{"formula": "monoclinic MgV2O6(001)/cubic Si(111) stack, coincidence cell 2", "xc": "r²SCAN+rVV10", "minimum interfacial distance [angstrom]": 1.75}
{"formula": "Ca5Pa3N8", "sg": "R-3m", "xc": "r2SCAN", "density of states at the Fermi level with spin-orbit coupling [per eV per atom]": 0.51}
{"formula": "HgSn8", "sg": "R-3m", "xc": "r²SCAN+rVV10", "G [GPa]": 9, "modulus of elasticity in tension [GPa]": 25}
{"formula": "CaFeN", "sg": "P4/mmm", "xc": "r2SCAN", "E_f [eV/atom]": -0.69}
{"formula": "Bi2K3Li2Rb", "sg": "Pm", "xc": "PBEsol", "average electron effective mass [mₑ]": 0.09}
{"formula": "La2RuY", "sg": "Cmcm", "xc": "r2SCAN", "unscreened Drude plasma energy [eV]": 2.86, "minimum principal-axis bare plasma energy ħω_p,min [eV]": 1.92, "ħω of the lowest plasmon [eV]": 10.63, "solar absorptance αs (opaque) [%]": 40, "T_vis of a 10 nm film [%]": 21, "width of the photon-energy range with hyperbolic dispersion [eV]": 0.00}
{"formula": "K2N4NiO12", "sg": "Cc", "xc": "HSE06", "computed smallest direct band-gap energy Eg,dir [eV]": 4.99}
{"formula": "spinel ZnGa2O4", "sg": "Fd-3m", "case": "Zn vacancy", "xc": "r²SCAN with HSE06 band edges", "number of unpaired electrons (q = -1)": 1, "number of unpaired electrons (q = -2)": 0.00}